We ran DFT-PBE on tetragonal CaO6Ru2Sr (#121) (remark: another spin order may be lower) and found that its net moment is 3.82 μB/formula unit.
When cubic Li2MnSn (#225) is calculated with DFT-HSE06 (remark: other calculations of this phase find no net moment), the total magnetic moment is 4.91 μB per formula unit.
When orthorhombic SbScTi2 (#63) is calculated with r²SCAN+rVV10 (remark: the magnetic order is undecided), the magnetic moment is 0.00 μB per formula unit.
We ran DFT-r2SCAN on orthorhombic MoO6RbSb (#46) and found that its net magnetisation per formula unit is 0.00 μ_B.
We ran optB88-vdW on UPtGa5 (P4/mmm) (remark: not the ground state; doubtful) and found that its total magnetic moment per formula unit is 0.86 μB.
When trigonal As2CoO6 (#162) is calculated with r²SCAN+U, the magnetic moment is 0.00 μB per formula unit.
We ran r²SCAN+rVV10 on tetragonal La2PdSe4 (#122) and found that its magnetic moment is 0.00 μB/formula unit.
We ran rev-vdW-DF2 on RbClO4 (I-42m) and found that its total magnetic moment is 0.00 μB/formula unit.
When Bi2Nb5O4 (I4/mmm) is calculated with r²SCAN+rVV10, the net magnetic moment is 0.00 μB/formula unit.
We ran DFT-r2SCAN on spinel lithium zinc chloride and found that its magnetic moment per formula unit is 0.00 μB.
We ran DFT-r2SCAN on rhombohedral Na3Np3S8Zr (#166) and found that its total magnetic moment is 12.0 μB per formula unit.
When rhombohedral As3Sn4 (#166) is calculated with DFT-PBEsol, the magnetic moment per formula unit is 0.00 μB.